Simulation summary

Compound  Symmetry  Case  Functional  Frequency below which heat is carried (50%) [cm-1]  Frequency below which heat is carried (90%) [cm-1]
Lu2CAt2  P-3m1  at 600 K  r2SCAN+rVV10  38  103
Ag2In2TeS3  C2  evaluated at temperature T = 300 K  r2SCAN+rVV10  28  85
CuPdP2O7  C2/c  at 300 K  r2SCAN meta-GGA  52  167
barium bismuth oxyborate (BaBiBO4)  P2_1/m  evaluated at temperature T = 300 K  r2SCAN meta-GGA  40  206
TlLuSe2  R-3m  at 600 K  r2SCAN+rVV10  38  145
Cs3AlO3  P2_1/c  evaluated at temperature T = 300 K  r2SCAN meta-GGA  27  295
Ag2CdSiSeS3  Cm  evaluated at temperature T = 300 K  r2SCAN meta-GGA  24  93
CaFe2Si4O12  C2  evaluated at temperature T = 600 K  r2SCAN+U  78  317